First-principles data

Task: estimate the r2SCAN+rVV10 result for KCrSnSe4 (space group Pm).
Answer: unit cell volume 193.3 Å³ and number of atoms in the cell 7

Task: estimate the LDA result for Ga3AlN2P2 (space group Cm).
Answer: unit-cell volume (16 atoms) 239.8 Å³

Task: estimate the WC result for silver aluminum oxide (AgAlO2) (space group P6_3/mmc).
Answer: cell volume 88.83 Å³ and number of atoms in the cell 8

Q: What does r2SCAN+rVV10 give for Cs2HgPb (space group P6_3/mmc)?
A: The unit cell volume is 351.1 Å³, the number of formula units Z is 2 and the volume per atom is 43.89 Å³.

Task: estimate the rMS-RPBEl result for SrLiP (space group P-6m2).
Answer: cell volume 69.72 Å³ and number of formula units Z 1

Task: estimate the PBE result for CdZnSn2O6 (space group R3).
Answer: conventional cell volume (hexagonal axes) 382.1 Å³ and number of formula units Z 3

Q: What does r2SCAN give for Y5Pt3 (space group Pnma)?
A: The unit cell volume (Z = 4) is 791.7 Å³ and the volume per atom is 24.74 Å³.

Q: What does r2SCAN give for Y2Pt3ZnCd2 (space group Cm)?
A: The unit cell volume is 321.5 Å³ and the number of atoms in the cell is 16.

Task: estimate the r2SCAN result for Ti4CoSi (space group P4/mcc).
Answer: unit cell volume (12 atoms) 181.4 Å³

Task: estimate the r2SCAN result for Zn2SiS4 (space group I-42m).
Answer: unit cell volume 289.5 Å³ and number of atoms in the cell 14

Task: estimate the vdW-DF2 result for α-niobium dioxide (space group I4_1/a).
Answer: volume of the conventional unit cell 1206 Å³, number of formula units Z 32 and volume per atom 12.56 Å³

Task: estimate the PET-MAD-S 1.6 (machine-learned potential) result for copper thiophosphate (Cu3PS4) (space group P-43m).
Answer: volume of the conventional unit cell (8 atoms) 137.5 Å³

Task: estimate the r2SCAN+D3(BJ) result for PdAgC4N4 (space group Cmcm).
Answer: unit cell volume (40 atoms) 698.5 Å³

Task: estimate the r2SCAN result for BaMgGa (space group P4/nmm).
Answer: cell volume 183.7 Å³, number of atoms in the cell 6 and volume per atom 30.62 Å³

Task: estimate the r2SCAN+rVV10 result for ordered In0.5Ga0.5S (space group P2/m).
Answer: unit cell volume 182.4 Å³, number of atoms in the cell 8 and volume per atom 22.80 Å³

Task: estimate the HISS result for SbGa3N2As2 (space group P3m1) (remark: doubtful: this method may have relaxed the cell to another structure than the given one).
Answer: volume of the conventional unit cell (Z = 1) 138.5 Å³

Task: estimate the PET-OMATPES (a learned potential that was trained on r2SCAN), at its own relaxed structure and not DFT's result for monoclinic chlorate of potash.
Answer: cell volume (10 atoms) 168.0 Å³

Q: What does PBEsol give for Sr2MgN6C6O6 (space group R-3)?
A: The unit cell volume (hexagonal axes, Z = 3) is 662.3 Å³.

Task: estimate the BEEF-vdW result for TiWSSe3 (space group P3m1).
Answer: cell volume (6 atoms) 132.4 Å³

Q: What does LDA give for Nb4W2Si3Ge (space group Amm2)?
A: The conventional cell volume is 303.1 Å³, the number of formula units Z is 2 and the volume per atom is 15.16 Å³.

Q: What does r2SCAN+rVV10 give for Al2CS (space group R-3m)?
A: The volume of the conventional unit cell (hexagonal axes, Z = 6) is 371.3 Å³.

Task: estimate the SevenNet-l3i5 (machine-learned potential) result for RbScSSe (space group R3m).
Answer: cell volume (hexagonal axes, 12 atoms) 313.0 Å³ and volume per atom 26.08 Å³

Q: What does r2SCAN give for Na2C2 (space group Immm)?
A: The unit-cell volume is 140.7 Å³, the number of atoms in the cell is 8 and the volume per atom is 17.59 Å³.

Task: estimate the r2SCAN+U result for ferric vanadate (FeVO4) (space group I4_1md).
Answer: unit cell volume 241.7 Å³, number of formula units Z 4 and volume per atom 10.07 Å³